Crystal & Symmetry & Theory & Remark & Result \\
\hline
monoclinic Co3 Ni2 Pt1 & P2/m & hybrid DFT (HSE06) & doubtful: the cell isn't fully relaxed; another spin order may be lower & net magnetic moment 8.48 μB/formula unit \\
rhombohedral Fe1 Na1 S2 & R-3m & DFT (r2SCAN) & - & total magnetic moment 0.00 μB per formula unit \\
tetragonal O4 Sr2 & P42 & DFT (r2SCAN) & - & net magnetic moment 0.00 μB per formula unit \\
rhombohedral H2 Li3 & R-3m & rev-vdW-DF2 & - & net magnetic moment 0.00 μB per formula unit \\
monoclinic Mg2 O4 Pb1 & P21/c & DFT (r2SCAN) & - & magnetic moment 0.00 μB/formula unit \\
triclinic C1 Ni1 O5 & P1 & hybrid DFT (HSE06) & doubtful: the run may have ended in a false, metastable or unconverged electronic or spin state; another spin order may be lower & magnetic moment per formula unit 2.00 μB \\
CaHgO2 & R-3m & HSEsol & - & total spin moment 0.00 μB/formula unit \\
GaTi3O6 & P1 & r2SCAN+U & the magnetic order is undecided & magnetic moment 1.0 μB per formula unit \\
tetragonal Al4 Cs2 I1 Sb3 Te2 & P-4m2 & r2SCAN+rVV10 & - & total spin moment 0.00 μB/formula unit \\
orthorhombic B2 Co1 W2 & Immm & DFT (r2SCAN) & - & net magnetic moment 0.00 μB/formula unit \\
triclinic Bi1 Pt1 S3 & P-1 & r2SCAN+rVV10 & - & magnetic moment 0.00 μB per formula unit \\
SrGaAlS4 & Fddd & DFT (r2SCAN) & - & total magnetic moment 0.00 μB per formula unit \\
trigonal As1 Pt1 & P-3m1 & DFT (PBEsol) & - & net magnetic moment 0.00 μB/formula unit \\
tetragonal Al2 S1 Si1 & I-42d & DFT (r2SCAN) & - & net magnetic moment 0.00 μB/formula unit \\
Bi4MnFe3O12 & Cc & DFT (r2SCAN) & - & total magnetic moment 0.00 μB per formula unit \\
orthorhombic Hf2 N4 Si1 & Imma & DFT (r2SCAN) & - & magnetic moment per formula unit 0.00 μB \\
NpH2 & Fm-3m & DFT (PBEsol) & not the ground state & magnetic moment 3.84 μB/formula unit \\
FeIr2Al3 & P4/mmm & MS2 & - & net magnetic moment 0.00 μB/formula unit \\
rhombohedral Ca1 Fe4 Mn4 O24 Sr7 & R3m & DFT (r2SCAN) & - & total magnetic moment per formula unit 22.0 μB \\
tetragonal Ca3 Mg2 O12 Si2 W1 & I41/acd & DFT (r2SCAN) & - & M_tot per f.u. 0.00 μ_B \\
rhombohedral Br3 Co1 Tl1 & R-3c & r2SCAN+rVV10 & - & total magnetic moment per formula unit 0.00 μB \\
orthorhombic Cs1 O3 V1 & Pbcm & r2SCAN+U & - & total magnetic moment 0.00 μB per formula unit \\
orthorhombic Al7 Co5 Cu2 & Cmmm & DFT (PBEsol) & another spin order may be lower & total spin moment 0.56 μB per formula unit \\
hexagonal N6 Ta5 & P63/mcm & DFT (r2SCAN) & - & total magnetic moment 0.00 μB per formula unit \\